LaYSb in I4/mmm by r2SCAN+rVV10 => mean atomic volume 31.1 Å^3/atom